Zr<sub>6</sub>BSi<sub>2</sub> (space group P-62m), lattice fixed to that of Ti<sub>6</sub>BSi<sub>2</sub> / BLYP / electronic density of states near the Fermi level (within about 0.2 eV): 0.831 states/eV per atom
PdIn<sub>6</sub> (space group P4/mmm) / LDA / electronic density of states near the Fermi level (within about 0.2 eV): 0.489 states/eV per atom
NbRh<sub>3</sub> (space group Pm-3m), +3% equibiaxial strain in (110), other strain components zero / r2SCAN / electronic density of states near the Fermi level (within about 0.2 eV): 0.585 states/eV per atom / ⟨v<sub>F</sub>⟩: 5.054 10⁵ m/s / energy difference ΔE with respect to the unstrained lattice: 49.23 meV atom⁻¹ / mean in-plane stress σ<sub>∥</sub> (positive = tensile): 16.80 GPa
Ir<sub>8</sub>AgAu (space group P2/m) / r2SCAN / electronic density of states near the Fermi level (within about 0.2 eV): 0.885 states/eV per atom / G<sub>VRH</sub>: 134.7 GPa / Young's modulus (Voigt–Reuss–Hill average): 351.1 GPa / VRH Poisson's ratio: 0.303 / longitudinal wave velocity of the polycrystalline aggregate: 4.794 km/s / isotropic aggregate V<sub>S</sub>: 2.548 km/s
HfTaV<sub>2</sub>Ge<sub>2</sub> (space group P4mm) / LAK / electronic density of states near the Fermi level (within about 0.2 eV): 0.351 states/eV per atom
(110) FeCoNi<sub>4</sub> surface (space group Pmm2), film 4.0 angstroms in thickness / HISS / electronic density of states near the Fermi level (within about 0.2 eV): 0.213 states/eV per atom / largest local magnetic moment (spin contribution): 3.359 μB
Lu2GeSe (space group R-3m) / r2SCAN-L / electronic density of states near the Fermi level (within about 0.2 eV): 0.142 states/eV per atom
CrRh<sub>5</sub> (space group P4/mmm) / r2SCAN+rVV10 / electronic density of states near the Fermi level (within about 0.2 eV): 1.085 states/eV per atom
A15 V<sub>3</sub>Sn, -1.5% [110] uniaxial strain / r2SCAN+rVV10 / electronic density of states near the Fermi level (within about 0.2 eV): 1.379 states/eV per atom / energy difference ΔE with respect to the unstrained lattice: 0.827 meV atom⁻¹ / uniaxial normal stress (compression negative): -0.854 GPa
NiAs-type chromium(II) sulfide, lattice fixed to that of NbS / LDA / electronic density of states near the Fermi level (within about 0.2 eV): 1.287 states/eV per atom / ⟨v<sub>F</sub>⟩: 2.050 10⁵ m/s / DOS spin polarization near E<sub>F</sub>: 33.89 % / largest local magnetic moment (spin contribution): 2.418 μB; vs lab value: unstrained CrS (C2/c): ordered moment 3.4 μB (for Cr, 77 K)
SnPt2S2Se4 (space group P3m1), +1.2% uniaxial strain along [1-100] / r2SCAN+D3(BJ) (remark: doubtful: the average over energy may be far from the value at the Fermi level itself, and can even change the other way) / electronic density of states near the Fermi level (within about 0.2 eV): 0.094 states/eV per atom
HfZrSi<sub>2</sub> (space group Amm2), lattice fixed to that of HfZrGa<sub>2</sub> / TASK / electronic density of states near the Fermi level (within about 0.2 eV): 0.240 states/eV per atom / ⟨v<sub>F</sub>⟩: 4.754 10⁵ m/s
Pd<sub>7</sub>Hg (space group Fm-3m) / PBEsol (remark: doubtful) / electronic density of states near the Fermi level (within about 0.2 eV): 1.609 states/eV per atom
D022 VPt<sub>3</sub>, +1.5% [110] uniaxial strain / r2SCAN / electronic density of states near the Fermi level (within about 0.2 eV): 0.779 states/eV per atom / ⟨v<sub>F</sub>⟩: 3.852 10⁵ m/s / DOS spin polarization near E<sub>F</sub>: 45.16 % / largest local magnetic moment (spin contribution): 1.363 μB / energy difference ΔE with respect to the unstrained lattice: 3.598 meV atom⁻¹ / uniaxial normal stress (compression negative): 4.984 GPa; vs lab value: unstrained VPt3 (phase not stated): ordered moment 1 μB (for V, 1.7 K, atomically ordered)
gamma′-AlCo<sub>3</sub> / SCAN / electronic density of states near the Fermi level (within about 0.2 eV): 0.412 states/eV per atom / ⟨v<sub>F</sub>⟩: 3.173 10⁵ m/s / DOS spin polarization near E<sub>F</sub>: -19.05 % / largest local magnetic moment (spin contribution): 1.514 μB
HfCu (space group P4/nmm), lattice fixed to that of HfPd / SOGGA / electronic density of states near the Fermi level (within about 0.2 eV): 0.550 states/eV per atom / ⟨v<sub>F</sub>⟩: 4.525 10⁵ m/s
MoOs<sub>3</sub> (space group Pmmn), biaxial ε<sub>∥</sub> = -0.75%, (100) plane / HSE06 / electronic density of states near the Fermi level (within about 0.2 eV): 0.629 states/eV per atom / energy difference ΔE with respect to the unstrained lattice: 4.037 meV atom⁻¹ / mean in-plane stress σ<sub>∥</sub> (positive = tensile): -6.148 GPa
In<sub>2</sub>AlSb<sub>3</sub> (space group Cm) / HSE06 / electronic density of states near the Fermi level (within about 0.2 eV): 0.325 states/eV per atom
Mn<sub>5</sub>In (space group Cmmm) / PBEsol / electronic density of states near the Fermi level (within about 0.2 eV): 0.991 states/eV per atom / DOS spin polarization near E<sub>F</sub>: 1.85 % / largest local magnetic moment (spin contribution): 3.094 μB
TiV<sub>4</sub>Pt<sub>5</sub> (space group P4/mmm) / r2SCAN+D3(BJ) / electronic density of states near the Fermi level (within about 0.2 eV): 0.702 states/eV per atom
PdO<sub>2</sub>F<sub>5</sub> (space group P1), 1.5 GPa / rMS-RPBEl / electronic density of states near the Fermi level (within about 0.2 eV): 0.679 states/eV per atom
(101) TiZn surface (space group P4/mmm), film 18.0 angstroms in thickness / r2SCAN+rVV10 / electronic density of states near the Fermi level (within about 0.2 eV): 1.108 states/eV per atom
TaSiP, (100)-oriented film, ≈8-Å-thick layer with the outermost Ta substituted by V, indices in the ordered crystal's lattice basis / mBEEF / electronic density of states near the Fermi level (within about 0.2 eV): 0.363 states/eV per atom / DOS spin polarization near E<sub>F</sub>: -19.79 % / largest local magnetic moment (spin contribution): 1.200 μB
YSc<sub>2</sub>Ni<sub>3</sub> (space group P4/mmm) / r2SCAN-L / electronic density of states near the Fermi level (within about 0.2 eV): 0.684 states/eV per atom
SrMgIn4Pd2 (space group Immm) / HISS / electronic density of states near the Fermi level (within about 0.2 eV): 0.325 states/eV per atom
Ti<sub>2</sub>Pd<sub>5</sub>Cu (space group I4/mmm), lattice fixed to that of Mn<sub>2</sub>Pd<sub>5</sub>Cu / r2SCAN / electronic density of states near the Fermi level (within about 0.2 eV): 0.691 states/eV per atom / DOS spin polarization near E<sub>F</sub>: 83.15 % / largest local magnetic moment (spin contribution): 0.519 μB
Ru<sub>3</sub>Ni<sub>3</sub>Ge<sub>2</sub>Si<sub>2</sub> (space group Cm) / LDA / electronic density of states near the Fermi level (within about 0.2 eV): 0.711 states/eV per atom
AgGaSi<sub>5</sub> (space group P4/mmm), lattice fixed to that of AgGaAl<sub>5</sub> / N12 / electronic density of states near the Fermi level (within about 0.2 eV): 0.405 states/eV per atom
NiAuCu<sub>2</sub> (space group R3m) / r2SCAN+rVV10 / electronic density of states near the Fermi level (within about 0.2 eV): 0.531 states/eV per atom / ⟨v<sub>F</sub>⟩: 5.575 10⁵ m/s / DOS spin polarization near E<sub>F</sub>: -36.88 % / largest local magnetic moment (spin contribution): 0.456 μB
Sc<sub>2</sub>Pd<sub>2</sub>HgAu (space group Amm2) / PBEsol / electronic density of states near the Fermi level (within about 0.2 eV): 0.451 states/eV per atom / G<sub>VRH</sub>: 47.04 GPa / Young's modulus (Voigt–Reuss–Hill average): 125.9 GPa / VRH Poisson's ratio: 0.339 / longitudinal wave velocity of the polycrystalline aggregate: 4.171 km/s / isotropic aggregate V<sub>S</sub>: 2.061 km/s
PtInF6 (space group C2/m), sheet, 2 layers / r2SCAN+D3(BJ) (remark: doubtful: the average over energy may be far from the value at the Fermi level itself, and can even change the other way) / electronic density of states near the Fermi level (within about 0.2 eV): 0.635 states/eV per atom
SrAl<sub>2</sub> (space group P6/mmm) / LDA / electronic density of states near the Fermi level (within about 0.2 eV): 0.536 states/eV per atom / ⟨v<sub>F</sub>⟩: 6.203 10⁵ m/s